Calculated properties

Q: What does r²SCAN+rVV10 give for Ba$_{6}$As$_{3}$S in P2$_{1}$/c?
A: The E$_{hull}$ is 101 meV/atom, the cohesive energy E$_{c}$ is 3.99 eV per atom, the DOS at E$_{F}$ is 0.33 per eV per atom, the bare Sommerfeld coefficient is 7.8 mJ/(mol K²) and the density ρ is 4.59 g cm⁻³.

Q: What does r2SCAN give for Ba2CaAu3Sn4 in P-4m2?
A: The E$_{hull}$ is 107 meV/atom, the cohesive energy E$_{c}$ is 3.59 eV per atom, the DOS at E$_{F}$ is 0.43 per eV per atom, the bare Sommerfeld coefficient is 10.0 mJ/(mol K²), the density ρ is 8.13 g cm⁻³ and the formation energy with SOC is -0.654 eV per atom.

Q: What does r2SCAN give for YRhGa$_{2}$ in Cmcm?
A: The E$_{hull}$ is 22 meV/atom, the cohesive energy E$_{c}$ is 4.66 eV per atom, the DOS at E$_{F}$ is 0.64 per eV per atom, the bare Sommerfeld coefficient is 6.04 mJ/(mol K²) and the density ρ is 7.61 g cm⁻³.

Task: estimate the r2SCAN result for Mg$_{2}$Ag$_{4}$Sn in Immm.
Answer: E$_{hull}$ 73 meV/atom, cohesive energy E$_{c}$ 2.66 eV per atom, DOS at E$_{F}$ 0.31 per eV per atom, bare Sommerfeld coefficient 5.04 mJ/(mol K²), density ρ 7.19 g cm⁻³ and formation energy with SOC -0.068 eV per atom

Q: What does r2SCAN give for Y6CoSn2 in Imm2?
A: The E$_{hull}$ is 52 meV/atom, the cohesive energy E$_{c}$ is 4.49 eV per atom, the DOS at E$_{F}$ is 0.39 per eV per atom, the bare Sommerfeld coefficient is 8.28 mJ/(mol K²), the density ρ is 5.56 g cm⁻³ and the formation energy with SOC is -0.494 eV per atom.

Task: estimate the r2SCAN result for YRh$_{2}$Pd$_{3}$ in Cmmm.
Answer: E$_{hull}$ 169 meV/atom, cohesive energy E$_{c}$ 4.97 eV per atom, DOS at E$_{F}$ 0.81 per eV per atom, bare Sommerfeld coefficient 11.52 mJ/(mol K²) and density ρ 9.88 g cm⁻³

Task: estimate the r2SCAN result for CuV3O8 in Cm.
Answer: E$_{hull}$ 53 meV/atom, cohesive energy E$_{c}$ 5.59 eV per atom, DOS at E$_{F}$ 0.36 per eV per atom, bare Sommerfeld coefficient 10.2 mJ/(mol K²) and density ρ 3.86 g cm⁻³

Q: What does r2SCAN give for SrZrP$_{2}$ in R-3m?
A: The E$_{hull}$ is 0.0 meV/atom, the cohesive energy E$_{c}$ is 5.00 eV per atom, the DOS at E$_{F}$ is 0.10 per eV per atom, the bare Sommerfeld coefficient is 0.92 mJ/(mol K²) and the density ρ is 4.32 g cm⁻³.

Task: estimate the r2SCAN result for Ta$_{5}$GaGe$_{2}$ in I4/mcm.
Answer: E$_{hull}$ 0.0 meV/atom, cohesive energy E$_{c}$ 6.72 eV per atom, DOS at E$_{F}$ 0.17 per eV per atom, bare Sommerfeld coefficient 3.12 mJ/(mol K²), density ρ 14.02 g cm⁻³ and formation energy with SOC -0.436 eV per atom

Q: What does r2SCAN give for Sc4CuAl12 in Im-3m?
A: The E$_{hull}$ is 57 meV/atom, the cohesive energy E$_{c}$ is 4.13 eV per atom, the DOS at E$_{F}$ is 0.35 per eV per atom, the bare Sommerfeld coefficient is 13.9 mJ/(mol K²) and the density ρ is 3.26 g cm⁻³.

Task: estimate the r2SCAN result for Pd$_{3}$GaBi$_{2}$ in Cmc2$_{1}$.
Answer: E$_{hull}$ 49 meV/atom, cohesive energy E$_{c}$ 3.66 eV per atom, DOS at E$_{F}$ 0.26 per eV per atom, bare Sommerfeld coefficient 3.72 mJ/(mol K²), density ρ 11.07 g cm⁻³ and formation energy with SOC -0.340 eV per atom

Task: estimate the r2SCAN result for BaCu$_{6}$Te$_{6}$Se in P2.
Answer: E$_{hull}$ 39 meV/atom, cohesive energy E$_{c}$ 3.35 eV per atom, DOS at E$_{F}$ 0.03 per eV per atom, bare Sommerfeld coefficient 0.8 mJ/(mol K²), density ρ 6.64 g cm⁻³ and formation energy with SOC -0.374 eV per atom

Task: estimate the r2SCAN result for TbCuSb$_{2}$ in P4/nmm (remark: 4f levels left out).
Answer: E$_{hull}$ 0.0 meV/atom, DOS at E$_{F}$ 0.30 per eV per atom, bare Sommerfeld coefficient 2.84 mJ/(mol K²), density ρ 8.47 g cm⁻³ and formation energy with SOC -0.718 eV per atom

Task: estimate the r2SCAN result for Cu$_{4}$Ag$_{3}$ in C2/m.
Answer: E$_{hull}$ 80 meV/atom, cohesive energy E$_{c}$ 3.38 eV per atom, DOS at E$_{F}$ 0.27 per eV per atom, bare Sommerfeld coefficient 4.48 mJ/(mol K²) and density ρ 9.80 g cm⁻³

Q: What does r2SCAN give for TiNbGe2Sb2 in P4mm?
A: The E$_{hull}$ is 0.0 meV/atom, the cohesive energy E$_{c}$ is 4.41 eV per atom, the DOS at E$_{F}$ is 0.33 per eV per atom, the bare Sommerfeld coefficient is 4.62 mJ/(mol K²), the density ρ is 7.73 g cm⁻³ and the formation energy with SOC is -0.415 eV per atom.

Task: estimate the r2SCAN result for LaCu$_{6}$Zn$_{6}$ in Immm.
Answer: E$_{hull}$ 52 meV/atom, cohesive energy E$_{c}$ 2.94 eV per atom, DOS at E$_{F}$ 0.42 per eV per atom, bare Sommerfeld coefficient 12.9 mJ/(mol K²) and density ρ 8.05 g cm⁻³